[optB88-vdW] rhombohedral AgI3 in R-3m, #166: unit cell volume (hexagonal axes, 12 atoms) = 475.8 Å³
[DFT-r2SCAN] tetragonal Fe2B in I4/mcm: volume of the unit cell = 109.8 Å³, number of atoms in the cell = 12
[r²SCAN+SOC] tetragonal LiAlSnS4 in I-4, #82: unit cell volume = 327.2 Å³, number of formula units Z = 2
[DFT-r2SCAN] monoclinic La3RuRh in P21/c, #14: conventional cell volume = 549.2 Å³, number of atoms in the cell = 20, volume per atom = 27.46 Å³
[DFT-PBE] Mn2Ni2Pt3Au in Pmmm: cell volume = 114.2 Å³, number of atoms in the cell = 8
[Stillinger-Weber (force field)] CdZn4SSe4 in I-4m2: unit cell volume = 463.0 Å³, number of formula units Z = 2
[DFT (LDA)] BiGaO3 in Cm (remark: doubtful): volume of the conventional unit cell = 125.3 Å³, number of formula units Z = 2, volume per atom = 12.53 Å³
[DFT-r2SCAN] hexagonal BaSnGe3O9 in P-6c2, #188: unit cell volume = 428.1 Å³, number of formula units Z = 2, volume per atom = 15.29 Å³